{"compound": "SrBiO2Br", "space_group": "Cmcm", "method": "DFT (r2SCAN)", "distance to the convex hull [meV atom⁻¹]": 0.0, "energy of cohesion [eV atom⁻¹]": 4.36, "mass per unit volume [g/cm3]": 6.38, "formation energy E_f calculated with spin–orbit coupling (SOC) [eV atom⁻¹]": -2.058}
{"compound": "Ca2RhO3", "space_group": "Immm", "method": "DFT (r2SCAN)", "mass per unit volume [g/cm3]": 4.95, "decomposition energy (negative if stable) [meV atom⁻¹]": 89, "energy of cohesion [eV atom⁻¹]": 5.36, "density of states at the Fermi energy [per eV per atom]": 0.16}
{"compound": "Ag3Mg2SbO6", "space_group": "P3112", "method": "hybrid DFT (HSE06)", "calculated E_g [eV]": 2.35}
{"compound": "Ba3Lu4O9", "space_group": "R3", "method": "DFT (r2SCAN)", "mass per unit volume [g/cm3]": 8.07, "decomposition energy (negative if stable) [meV atom⁻¹]": -12, "energy of cohesion [eV atom⁻¹]": 6.55}